Simulation summary

According to r²SCAN+rVV10, melt-quenched amorphous SiO2-MgO-P2O5 (23.5 mol% MgO and 11.7 mol% P2O5, balance SiO2) (remark: a learned potential made the glass) has a density of 2.470 g/cm3, an elastic modulus (E) of 68.590 GPa, a mean cation coordination number of 4.129, an average bond distance of 1.696 Å and a formation energy per atom of -2.821 eV atom⁻¹.
According to r²SCAN+rVV10, calcium iodide [#164] has a shear modulus G of 8 GPa and an elastic modulus (E) of 20 GPa.
At the r2SCAN level, PuMo2Si2C [#123] shows an optical dielectric constant (real part, 633 nm) of 6.2 and an ε″(633 nm) of 22.
At the r²SCAN+U+rVV10 level, WICl3 [#12] shows a largest sphere-integrated spin magnetisation of 1.23 μ_B.
At the r²SCAN+rVV10 level, the cubic NiSi2(110)/cubic PbSe(110) interface shows a minimum distance across the interface d_min of 2.44 Å.
According to OFR2, MoNbCSn [#164] has a N(E) within ~0.2 eV of E_F of 0.577 states/eV per atom.
At the PBEsol level, Cr2PdCu [#123] shows a calculated E_g of 0.0 eV.
At the PBEsol level, Ir5Pt [Cmmm] shows an average volume per atom of 14 Å3/atom.